First-principles data

Compound  Method  Remark  Electron injection barrier [eV]  Hole injection barrier [eV]
Au(111) contact on Si2CN4(100)  r2SCAN+rVV10 with HSE06 band edges  this method failed a lab check: a barrier's change between two metals on one substrate  3.91  1.86